Computed values

Formula  Symmetry  Theory  Remark  Result
cubic ZrRuCoIn  F-43m  DFT-HSE06  -  unit cell volume 253.2 Å³; number of atoms in the cell 16; volume per atom 15.82 Å³
trigonal HfMo3N4  P-3m1  DFT-PBEsol  -  unit cell volume 81.53 Å³; number of formula units Z 1
hexagonal Cu3Nb7O19  P6_3/m  r2SCAN+U  -  unit cell volume (Z = 2) 681.5 Å³
Hg5Se4S  P3m1  r2SCAN+rVV10  -  unit cell volume 566.4 Å³; number of formula units Z 2; volume per atom 28.32 Å³
hcp Zn  P63/mmc  MS2  -  unit cell volume 28.14 Å³; number of atoms in the cell 2
UAs  Pm-3m  r2SCAN-L  -  unit cell volume (Z = 1) 44.98 Å³; volume per atom 22.49 Å³
orthorhombic Pb2BeSSe2  Imm2  DFT-PBEsol  -  unit cell volume 270.7 Å³; number of atoms in the cell 12
tetragonal Ba2RuTaO6  P4/mmm  DFT-PBE  -  unit cell volume (10 atoms) 136.5 Å³
monoclinic Cs2K3NaI6  Cm  MACE-MPA-0 (machine-learned potential)  -  unit cell volume 1154 Å³; number of formula units Z 2
cuprite red copper oxide  -  HSEsol  -  unit cell volume 75.48 Å³; number of atoms in the cell 6
tetragonal Cd4SeTe3  P4/mmm  DFT-HSE06  -  unit cell volume 215.0 Å³; number of formula units Z 1
Ac2PtO4  Cmce  DFT-r2SCAN  -  unit cell volume (Z = 4) 462.6 Å³
cubic MnPd  Pm-3m  DFT (LDA)  -  unit cell volume (Z = 1) 27.06 Å³
GaAlAs2  Cm  DFT (LDA)  -  unit cell volume 356.2 Å³; number of formula units Z 4
trigonal HfPtS3Se  P3m1  BEEF-vdW  -  unit cell volume 142.9 Å³; number of atoms in the cell 6; volume per atom 23.82 Å³
KCdYF6  P312  optB88-vdW  -  unit cell volume (9 atoms) 163.1 Å³; volume per atom 18.12 Å³
monoclinic Sr2Sn4Te5S  C2/m  optB88-vdW  -  unit cell volume 818.8 Å³; number of formula units Z 2; volume per atom 34.12 Å³
tetragonal BaPbAl4Te8  P422  PET-MAD-S 1.6 (machine-learned potential)  -  unit cell volume (14 atoms) 478.8 Å³; volume per atom 34.20 Å³
cubic Pd2AgSn  Fm-3m  PET-MAD-S 1.6 (machine-learned potential)  -  unit cell volume (Z = 4) 271.3 Å³
orthorhombic germanium(IV) oxide (GeO2)  Pnma  DFT-PBEsol  doubtful: it relaxed to a cell whose proportions differ from the given one's by over 8%  unit cell volume (12 atoms) 144.7 Å³; volume per atom 12.06 Å³
Ba2SrAl3Ge3H3  R3  DFT-PBEsol  -  unit cell volume (hexagonal axes) 721.5 Å³; number of atoms in the cell 36
monoclinic AlNb2MoW2  C2/m  DFT-HSE06  -  unit cell volume 388.7 Å³; number of atoms in the cell 24
rutile-type ZrO2  P42/mnm  DFT-r2SCAN  -  unit cell volume 77.31 Å³; number of atoms in the cell 6
tetragonal CuNiAl4Ru4  P4/m  PET-OMat-S (machine-learned potential)  -  unit cell volume (Z = 1) 131.8 Å³; volume per atom 13.18 Å³